First-principles data

Within r2SCAN with HSE06 band edges, H(i) in AgGaGeS4 in #82 (at the defect's most favorable μ limit) is found to have a ΔEf(q = +1) with the Fermi energy at the VBM of -0.16 eV, a ΔEf(q = 0) with the Fermi energy at the VBM of 1.97 eV and a ΔEf(q = -1) with the Fermi energy at the VBM of 3.63 eV.

V(Si) in Cu2HgSiTe2Se2 in #5 (at the defect's most favorable μ limit) was studied in r2SCAN+rVV10 with HSE06 band edges, where its ΔEf(q = +2) with the Fermi energy at the VBM equals 1.85 eV, its ΔEf(q = +1) with the Fermi energy at the VBM equals 2.37 eV, its ΔEf(q = 0) with the Fermi energy at the VBM equals 1.84 eV and its ΔEf(q = -4) with the Fermi energy at the VBM equals 5.00 eV.

Cl(i) in DyAl3Cl12 in #151 (at the defect's most favorable μ limit) was studied in r2SCAN+rVV10 with HSE06 band edges, where its ΔEf(q = +1) with the Fermi energy at the VBM equals 0.48 eV, its ΔEf(q = 0) with the Fermi energy at the VBM equals 1.85 eV and its ΔEf(q = -1) with the Fermi energy at the VBM equals 3.26 eV.

F(O) in monoclinic Bi4Ti3O12 (2a site (0.57, 0.46, 0.67), most favorable growth conditions for the defect) was studied in r2SCAN with HSE06 band edges (remark: further charges may be stable), where its ΔEf(q = +1) with the Fermi energy at the VBM equals -2.18 eV.

Re(W) in 2H-WS2 (at the defect's most favorable μ limit) was studied in r2SCAN+rVV10 with HSE06 band edges, where its ΔEf(q = +1) with the Fermi energy at the VBM equals 0.07 eV and its ΔEf(q = -1) with the Fermi energy at the VBM equals 2.62 eV.

V(Y) in LuY3O6 in #5 (growth environment most conducive to this defect, lattice site 4c (0.0, 0.28, 0.25)) was studied in r2SCAN with HSE06 band edges, where its ΔEf(q = +2) with the Fermi energy at the VBM equals 4.67 eV, its ΔEf(q = +1) with the Fermi energy at the VBM equals 5.54 eV, its ΔEf(q = 0) with the Fermi energy at the VBM equals 6.64 eV, its ΔEf(q = -2) with the Fermi energy at the VBM equals 9.13 eV and its ΔEf(q = -3) with the Fermi energy at the VBM equals 11.06 eV.

Interstitial H in Bi2WO6 in Pca21 (in the growth that favours it most) was studied in r2SCAN with HSE06 band edges, where its ΔEf(q = +1) with the Fermi energy at the VBM equals -1.77 eV and its ΔEf(q = -1) with the Fermi energy at the VBM equals 4.51 eV.

Y(Sr) in Sr6Y2Ga4O15 in #5 (Wyckoff position 2b at (0, 0.94, 0.5), most favourable chemical potential limit for the defect) was studied in r2SCAN with HSE06 band edges (remark: further charges may be stable), where its ΔEf(q = +1) with the Fermi energy at the VBM equals -2.99 eV.

P(Te) in AgIn3P2Te2 in #115 (at the defect's most favorable μ limit) was studied in r2SCAN+rVV10 with HSE06 band edges, where its ΔEf(q = 0) with the Fermi energy at the VBM equals 0.37 eV and its ΔEf(q = -1) with the Fermi energy at the VBM equals 1.00 eV.

Within r2SCAN+rVV10 with HSE06 band edges, interstitial Ba in rock-salt BaS in Fm-3m (in the growth that favours it most) (remark: further charges may be stable) is found to have a ΔEf(q = +2) with the Fermi energy at the VBM of -1.86 eV and a ΔEf(q = +1) with the Fermi energy at the VBM of 1.05 eV.

Within r2SCAN with HSE06 band edges, N(O) in rutile GeO2 (at the defect's most favorable μ limit) is found to have a ΔEf(q = +1) with the Fermi energy at the VBM of 2.42 eV, a ΔEf(q = 0) with the Fermi energy at the VBM of 2.58 eV and a ΔEf(q = -1) with the Fermi energy at the VBM of 4.99 eV.

Within r2SCAN with HSE06 band edges, H(i) in CuAu-ordered CuAlS2 (at the defect's most favorable μ limit) is found to have a ΔEf(q = +1) with the Fermi energy at the VBM of 1.00 eV and a ΔEf(q = -1) with the Fermi energy at the VBM of 3.20 eV.